First-principles data

Hf4C3N (P4/mmm, #123)
functional: r²SCAN
unit-cell volume (8 atoms): 98.21 Å³

Ta3NbO10 (Amm2)
functional: WC
unit cell volume (28 atoms): 480.4 Å³
volume per atom: 17.16 Å³

Cd2Zn5Te7 (R3m)
functional: MACE-MPA-0 (machine-learned potential)
unit-cell volume (hexagonal axes): 1334 Å³
number of formula units Z: 3

La4H3FCl8 (Imm2, #44)
functional: r2SCAN+D3(BJ)
conventional cell volume: 740.5 Å³
number of atoms in the cell: 32

Ni3Cu (P4/nmm)
functional: r²SCAN
unit cell volume (Z = 2): 85.84 Å³
volume per atom: 10.73 Å³

ZnPuF6·3H2O (C2/c)
functional: r²SCAN
conventional cell volume (Z = 4): 656.9 Å³
volume per atom: 9.660 Å³

Cs2LiSb (Cmcm, #63)
functional: r2SCAN+rVV10
volume of the conventional unit cell: 681.1 Å³
number of atoms in the cell: 16

Mg3CdHfO6 (R3m, #160)
functional: PBEsol
cell volume (hexagonal axes): 432.7 Å³
number of formula units Z: 3

ordered In0.5Al0.5As0.5P0.5 (Pmm2, #25)
functional: PBE
unit cell volume: 99.35 Å³
number of atoms in the cell: 4

Sn5Ge3 (P-43m)
functional: MACE-MPA-0 (machine-learned potential)
unit cell volume: 243.4 Å³
number of formula units Z: 1

WReB4 (Pmmn, #59)
functional: r²SCAN
unit cell volume (Z = 2): 111.5 Å³
volume per atom: 9.290 Å³

Nb6Fe2CuNi (Fmm2, #42)
functional: SevenNet-l3i5 (machine-learned potential)
cell volume V: 632.1 Å³
number of atoms in the cell: 40
volume per atom: 15.80 Å³

Ba2CuIn (Fm-3m, #225)
functional: r²SCAN
unit cell volume: 563.4 Å³
number of formula units Z: 4

ZnO (Pnma)
functional: r2SCAN+D3(BJ)
unit cell volume (16 atoms): 190.2 Å³
volume per atom: 11.89 Å³

KTaO3 (Pnma, #62)
functional: r²SCAN
unit cell volume (20 atoms): 304.5 Å³

Cu3VO4 (I-42m)
functional: r2SCAN+U
cell volume (Z = 2): 187.8 Å³

PtCoAl4 (P4/mmm, #123)
functional: MACE-MPA-0 (machine-learned potential)
unit cell volume (Z = 1): 96.42 Å³
volume per atom: 16.07 Å³

ordered CdS0.75Se0.25 (P3m1, #156)
functional: Stillinger-Weber (force field)
unit cell volume (8 atoms): 204.2 Å³
volume per atom: 25.53 Å³

YInAl2N4 (I-4, #82)
functional: r²SCAN
cell volume V (16 atoms): 211.7 Å³
volume per atom: 13.23 Å³

NaCu3S2 (C2/m, #12)
functional: r2SCAN+rVV10
unit-cell volume (24 atoms): 382.6 Å³

SrMgCuZn (R3m, #160)
functional: MACE-MPA-0 (machine-learned potential)
unit cell volume (hexagonal axes, 12 atoms): 300.0 Å³
volume per atom: 25.00 Å³

Ta5TiC3Si3 (Cm, #8)
functional: PET-OMAD-S (machine-learned potential)
unit cell volume: 326.5 Å³
number of formula units Z: 2
volume per atom: 13.60 Å³

Pd8Te (I4/mmm, #139)
functional: PET-MAD-S 1.6 (machine-learned potential)
volume of the unit cell (Z = 2): 279.7 Å³

Zn3WO6 (I-42m, #121)
functional: r2SCAN+rVV10
unit cell volume: 461.2 Å³
number of formula units Z: 4

SrPbTi2O6 (P4/mmm, #123)
functional: PBEsol
unit cell volume: 119.7 Å³
number of atoms in the cell: 10

RbLi2SbBr6 (R-3, #148)
functional: MS2
unit cell volume (hexagonal axes): 1030 Å³
number of formula units Z: 3

Pd5IrAg2 (P2/m)
functional: r²SCAN
cell volume: 122.2 Å³
number of formula units Z: 1
volume per atom: 15.28 Å³

Mn2Rh (I4/mmm, #139)
functional: r²SCAN
conventional cell volume: 84.60 Å³
number of atoms in the cell: 6

TaGaSeCl4 (C2, #5)
functional: PBEsol
cell volume (Z = 2): 362.6 Å³
volume per atom: 25.90 Å³

SrAgSeF (P4/nmm)
functional: PBEsol
unit cell volume (8 atoms): 157.2 Å³
volume per atom: 19.65 Å³

Ca2OsH6 (Fm-3m, #225)
functional: r²SCAN
unit-cell volume: 375.1 Å³
number of formula units Z: 4

RuCoGa2 (Fm-3m, #225)
functional: PET-OMAD-S (machine-learned potential)
unit cell volume: 199.1 Å³
number of formula units Z: 4